DFT results

compound & symmetry & method & result \\
\hline
strontium lutetium oxide & Cmcm, no. 63 & r²SCAN & mean electron mass 0.64 electron masses \\
CaGeSi & R-3m & r²SCAN & interband ε2 (0.5 eV) 0.15; interband ε2 (0.75 eV) 0.48; interband ε2 (1 eV) 1.6; interband ε2 (1.25 eV) 4.4; interband ε2 (1.5 eV) 6.4; interband ε2 (2 eV) 15 \\
Al₂CuBa & Cmcm, no. 63 & r²SCAN & states at the Fermi level 0.47 per eV per atom \\
Ta₂Al₂Sr₄Li₂ON₈ & P2₁/c, no. 14 & r2SCAN shifted to the HSE06 gap & onset of direct absorption at 1 per μm 4.21 eV; calculated onset above band gap 0.45 eV; onset of direct absorption at 10 per μm 4.42 eV; direct absorption at 589 nm 0.00 per μm; efficiency of an ideal solar cell 0.5 μm thick by direct absorption 0.0 % \\